Simulation summary

Compound	Symmetry	Theory	Bandwidth of hyperbolic dispersion [eV]	C* value in CIELAB colour space	CIELAB lightness	red–green coordinate a*	Color coordinate b*	Minimum principal-axis plasma energy ħω_p,min [eV]
Dy3Pd2In3	No. 63	r2SCAN+rVV10	0.00	6	76.8	-1	6	2.40
HoNiO3 perovskite	No. 62	r²SCAN	0.00	4	56	-3	3	2.21